Simulation summary

r2SCAN+U+rVV10 predicts that CoHfCl6 [P-31c] has a unit cell volume of 390.7 Å³, a number of formula units Z of 2 and a volume per atom of 24.42 Å³.
DFT (r2SCAN) gives Ca1 Hg2 [P6/mmm] a conventional cell volume (3 atoms) of 75.66 Å³ and a volume per atom of 25.22 Å³.